First-principles data

Hg4S3Te in R3m was studied in vdW-DF2, where its elastic constant C44 equals 7.76 GPa, its polycrystalline Poisson's ratio ν (Hill average) equals 0.377, its longitudinal wave velocity of the polycrystalline aggregate equals 2.683 km s⁻¹, its aggregate shear-wave velocity VS equals 1.192 km s⁻¹ and its Debye temperature from elastic wave velocities equals 125.6 K.
hexagonal Ge6Ni6Ti in P6/mmm was studied in MACE-MPA-0 (machine-learned potential), where its elastic constant C44 equals 68.72 GPa, its polycrystalline Poisson's ratio ν (Hill average) equals 0.297, its longitudinal wave velocity of the polycrystalline aggregate equals 5.708 km s⁻¹, its aggregate shear-wave velocity VS equals 3.068 km s⁻¹ and its Debye temperature from elastic wave velocities equals 429.1 K.
tetragonal Ag8Pb in I4/mmm was studied in PET-MAD-S 1.6 (machine-learned potential), where its elastic constant C44 equals 29.61 GPa, its polycrystalline Poisson's ratio ν (Hill average) equals 0.378, its longitudinal wave velocity of the polycrystalline aggregate equals 3.116 km s⁻¹, its aggregate shear-wave velocity VS equals 1.381 km s⁻¹ and its Debye temperature from elastic wave velocities equals 175.2 K.
Zr3RuFe2 in P4/mmm was studied in PET-OMat-S (machine-learned potential), where its elastic constant C44 equals 50.22 GPa, its polycrystalline Poisson's ratio ν (Hill average) equals 0.313, its longitudinal wave velocity of the polycrystalline aggregate equals 5.526 km s⁻¹, its aggregate shear-wave velocity VS equals 2.882 km s⁻¹ and its Debye temperature from elastic wave velocities equals 377.2 K.
tetragonal Ga2S2Se2Zn in P-42m (2 + 2 superlattice) was studied in PET-OMAD-S (machine-learned potential), where its elastic constant C44 equals 37.07 GPa, its polycrystalline Poisson's ratio ν (Hill average) equals 0.256, its longitudinal wave velocity of the polycrystalline aggregate equals 4.362 km s⁻¹, its aggregate shear-wave velocity VS equals 2.500 km s⁻¹ and its Debye temperature from elastic wave velocities equals 296.0 K.
CdHg3S4 in R3m was studied in GGA-PBEsol, where its elastic constant C44 equals 13.90 GPa, its polycrystalline Poisson's ratio ν (Hill average) equals 0.378, its longitudinal wave velocity of the polycrystalline aggregate equals 3.449 km s⁻¹, its aggregate shear-wave velocity VS equals 1.528 km s⁻¹ and its Debye temperature from elastic wave velocities equals 174.8 K.
Within PET-OMAD-S (machine-learned potential), hexagonal CGaRe2 in P63/mmc is found to have an elastic constant C44 of 50.23 GPa, a polycrystalline Poisson's ratio ν (Hill average) of 0.378, a longitudinal wave velocity of the polycrystalline aggregate of 4.867 km s⁻¹, an aggregate shear-wave velocity VS of 2.155 km s⁻¹ and a Debye temperature from elastic wave velocities of 314.0 K.
Within PET-OMat-S (machine-learned potential), Ba5Mn5O13 in P4/m is found to have an elastic constant C44 of 75.14 GPa, a polycrystalline Poisson's ratio ν (Hill average) of 0.259, a longitudinal wave velocity of the polycrystalline aggregate of 5.484 km s⁻¹, an aggregate shear-wave velocity VS of 3.128 km s⁻¹ and a Debye temperature from elastic wave velocities of 425.0 K.